Simulation summary

At the DFT-r2SCAN level, Mn<sub>2</sub>Pt<sub>3</sub>Ni<sub>3</sub>La<sub>4</sub>Si<sub>8</sub> (#5) shows a mean distance from Ni to its 4 nearest neighbours of 2.351 Å and a mean distance from Pt to its 4 nearest neighbours of 2.503 Å.